Simulation summary

3C-SiC(001)/ScCo2 interface | r²SCAN with HSE06 band edges (remark: this method failed its lab check) | electron injection barrier 0.78 eV | hole injection barrier 1.44 eV
Sc2Fe3Ru [P63/mmc], 99Ru Mössbauer spectrum | DFT-r2SCAN | isomer shift at Ru nuclei with respect to a metallic Ru absorber 0.13 mm/s | Mössbauer quadrupole coupling of ruthenium -0.45 mm/s | Vzz at the Ru nucleus -5.83 ×10²¹ V/m² | EFG asymmetry parameter η at the Ru site 0.00
Np2AsN2 [P-3m1, no. 164] | DFT-r2SCAN | ħω_p 1.72 eV | rms electron group velocity at EF 1.82 ×10⁵ m/s | λ × ρ0 32.8 ×10⁻¹⁶ Ω m² | min. plasma freq. 1.43 eV | maximum plasma frequency 1.85 eV | resistivity scaling figure of merit ρλ for the best axis 29.8 ×10⁻¹⁶ Ω m²
ZrHfO4 [P-1, no. 2], P_Hf center | the study of a defect in HSE06 (with r²SCAN's lattice and size correction) | EC − ED (HSE06) 2.58 eV | HSE06 acceptor ionisation energy of the defect, measured from the top of the valence band 2.85 eV | HSE06 depth of the defect's deepest level from the nearer band edge 2.58 eV
Ta2Nb2CN [P-3m1], on the lattice of Ta2Mo2CN | DFT-r2SCAN | ρλ product along [001] 10.33 10⁻¹⁶ Ω m²
TlHg [Pm-3m, no. 221], (110) slab, d_slab = 5.3 Å | r²SCAN+SOC | surface formation energy 0.33 J/m2
RbHSO4 [Pc, no. 7], Li_i center, under the most favorable growth conditions for the defect | r²SCAN with HSE06 band edges (remark: further charges may be stable) | formation energy at the VBM for charge state +1 -1.54 eV | formation energy at the VBM for charge state 0 2.83 eV
β-GaS [P63/mmc], +2.4% shear strain between [1-100] and [0001] | DSH | computed band-gap energy 2.92 eV [experiment: unstrained GaS (P63/mmc): band gap 2.5 eV]
Co3Th3Sb4 [I-43d, no. 220] | DFT-r2SCAN | R(450 nm) 47 % | R(550 nm) 44 % | R(633 nm) 46 % | R(650 nm) 47 %
MgSiTeO6 [P-31c], (0001) surface, ending in half a plane of Mg over 3 O | DFT-r2SCAN | shift of the outer Mg atoms toward the vacuum, relative to the slab midplane -0.69 Å
γ-Sn3N4, electrons as charge carriers | HSE06 + spin-orbit coupling | Seebeck coefficient α for a doping density of 1e+18/cm³ at 900 K -386 μV K⁻¹ | Seebeck coefficient α for a doping density of 1e+19/cm³ at 900 K -198 μV K⁻¹ | Seebeck coefficient α for a doping density of 1e+20/cm³ at 900 K -66 μV K⁻¹
Ga2In2Sb3As [R3m, no. 160] | DFT-r2SCAN | formation energy per atom -0.21 eV per atom